AgNi₂O₆Te (P1) | r2SCAN+U | elastic constant C11 262 GPa | elastic constant C12 131 GPa | elastic constant C13 107 GPa | elastic constant C22 244 GPa | elastic constant C23 106 GPa | elastic constant C33 225 GPa
Zr5TaRu4 (P4/mmm) | r2SCAN | elastic constant C11 330 GPa | elastic constant C12 106 GPa | elastic constant C13 111 GPa | elastic constant C33 287 GPa | elastic constant C44 73.1 GPa | elastic constant C66 66.8 GPa
hafnium nitride Hf₄N₃ (C2/m) | r2SCAN | elastic constant C44 160 GPa | elastic constant C55 133 GPa | elastic constant C66 130 GPa | elastic constant C15 2.6 GPa | elastic constant C25 12.3 GPa | elastic constant C35 -5.3 GPa
La8ZnSi2 (C2/m) | r2SCAN | elastic constant C46 1.2 GPa
fergusonite GdNbO₄ | r2SCAN | elastic constant C44 57.2 GPa | elastic constant C55 74.5 GPa | elastic constant C66 50.6 GPa | elastic constant C15 31.1 GPa | elastic constant C25 0.7 GPa | elastic constant C35 -23.2 GPa
columbite Nb₂NiO₆ | r2SCAN+U | elastic constant C11 246 GPa | elastic constant C12 127 GPa | elastic constant C13 133 GPa | elastic constant C22 240 GPa | elastic constant C23 104 GPa | elastic constant C33 290 GPa
Ba2InGa2Sb4 (C2/m) | r2SCAN+rVV10 | elastic constant C46 7.8 GPa
palladium aluminum chromium oxide PdAlCrO₆ (P4₂nm) | r2SCAN | elastic constant C11 304 GPa | elastic constant C12 225 GPa | elastic constant C13 156 GPa | elastic constant C33 496 GPa | elastic constant C44 133 GPa | elastic constant C66 223 GPa
BaAgAuSnSe4 (C2) | r2SCAN+rVV10 and r2SCAN | elastic constant C46 -3.2 GPa
LaOS (Cmce) | r2SCAN | elastic constant C11 141 GPa | elastic constant C12 57.5 GPa | elastic constant C13 57.4 GPa | elastic constant C22 169 GPa | elastic constant C23 66.6 GPa | elastic constant C33 170 GPa
intermetallic La₂Pt₂Al (C2/c) | r2SCAN | elastic constant C11 142 GPa | elastic constant C12 75.9 GPa | elastic constant C13 72.0 GPa | elastic constant C22 132 GPa | elastic constant C23 80.0 GPa | elastic constant C33 137 GPa
C₁₄H₃₂Br₆P₂Se (P1̄) | r2SCAN+rVV10 | elastic constant C44 5.7 GPa | elastic constant C55 5.0 GPa | elastic constant C66 5.0 GPa | elastic constant C14 0.1 GPa | elastic constant C15 0.3 GPa | elastic constant C16 4.0 GPa